First-principles data

DFT-HSE06 run on CaGa2S4 [Fddd, orthorhombic], Mg_Ga defect, site 32h at 0.09 0.3 0.25 (remark: further charges may be stable) finished: (0/−1) CTL above the VBM = 0.36 eV, (0/−1) CTL below the CBM = 3.59 eV
DD-RSH-CAM run on CaMg(AsO4)F [C2/c], Mo on As's site finished: (+1/0) CTL above the VBM = 5.61 eV, (+1/0) CTL below the CBM = 3.22 eV
DFT-HSE06 run on InP, H_i-H_i complex finished: (+2/0) CTL above the VBM = 0.20 eV, (+2/0) CTL below the CBM = 1.15 eV
r²SCAN with HSE06 band edges run on Sr3Ga2O6 [I4/mmm, tetragonal], Li_Sr defect, site 4e at 0 0 0.18 (remark: further charges may be stable) finished: (0/−1) CTL above the VBM = 0.67 eV, (0/−1) CTL below the CBM = 2.18 eV
r²SCAN with HSE06 band edges run on Sr4Zr3TiO12 [P-1], Sr vacancy, site 2i at 0.0 0.48 0.74 (remark: further charges may be stable) finished: (+2/0) CTL above the VBM = 0.51 eV, (+2/0) CTL below the CBM = 3.72 eV, (0/−2) CTL above the VBM = 0.93 eV, (0/−2) CTL below the CBM = 3.31 eV
DFT-HSE06 run on Sr3B6O11F2 [P2_1, monoclinic], S_F defect, site 2a at 0.37 0.92 0.39 finished: (+3/+2) CTL above the VBM = 0.77 eV, (+3/+2) CTL below the CBM = 6.47 eV, (+2/+1) CTL above the VBM = 0.84 eV, (+2/+1) CTL below the CBM = 6.40 eV, (+1/0) CTL above the VBM = 2.52 eV, (+1/0) CTL below the CBM = 4.72 eV
DFT-HSE06 run on γ-BiB3O6, Sn_Bi defect finished: (+1/0) CTL above the VBM = 1.42 eV, (+1/0) CTL below the CBM = 3.51 eV, (0/−1) CTL above the VBM = 2.07 eV, (0/−1) CTL below the CBM = 2.86 eV
DFT-HSE06 run on 4H-SiC, H_i-B_C complex (remark: at or just beyond a band edge in HSE06) finished: (+1/0) CTL above the VBM = -0.06 eV, (+1/0) CTL below the CBM = 3.20 eV
DFT-HSE06 run on amorphous ZrO2, interstitial C, mean over sites (remark: this method failed its lab check; a learned potential made the glass) finished: (+4/+2) CTL above the VBM = 2.94 eV, (+4/+2) CTL below the CBM = 2.26 eV, (+2/0) CTL above the VBM = 3.67 eV, (+2/0) CTL below the CBM = 1.54 eV, (0/−2) CTL above the VBM = 3.68 eV, (0/−2) CTL below the CBM = 1.52 eV
DFT-HSE06 run on cubic RuSe2, F_Se defect finished: (+1/0) CTL above the VBM = 0.86 eV, (+1/0) CTL below the CBM = 0.40 eV
DFT-HSE06 run on amorphous O66.67Si33.33, Be_Si defect, mean over sites (remark: this method failed its lab check; a learned potential made the glass; HSE06 spreads holes too much in silica) finished: (0/−1) CTL above the VBM = 2.78 eV, (0/−1) CTL below the CBM = 4.71 eV, (−1/−2) CTL above the VBM = 3.90 eV, (−1/−2) CTL below the CBM = 3.60 eV
DD-RSH-CAM run on Ba2GaNbO6 [Fm-3m, cubic], Si_Ga defect (remark: further charges may be stable) finished: (+1/0) CTL above the VBM = 4.53 eV, (+1/0) CTL below the CBM = 1.31 eV
DFT-HSE06 run on chalcopyrite BeSnAs2 [I-42d, tetragonal], Al_Be defect (remark: further charges may be stable) finished: (+1/0) CTL above the VBM = 1.31 eV, (+1/0) CTL below the CBM = 0.03 eV
DFT-HSE06 run on Ca5Ga2As6 [Pbam, orthorhombic], Se_As defect, site 4h at 0.16 0.1 0.5 (remark: further charges may be stable) finished: (+1/−1) CTL above the VBM = 0.61 eV, (+1/−1) CTL below the CBM = 0.09 eV
DFT-HSE06 run on Zn2GaPN4 [I-4, tetragonal], H_i defect finished: (+1/−1) CTL above the VBM = 3.09 eV, (+1/−1) CTL below the CBM = 0.79 eV
r²SCAN with HSE06 band edges run on GaN, Mn_i defect finished: (+3/+2) CTL above the VBM = 0.14 eV, (+3/+2) CTL below the CBM = 3.05 eV, (+2/+1) CTL above the VBM = 2.55 eV, (+2/+1) CTL below the CBM = 0.64 eV, (+1/0) CTL above the VBM = 2.89 eV, (+1/0) CTL below the CBM = 0.30 eV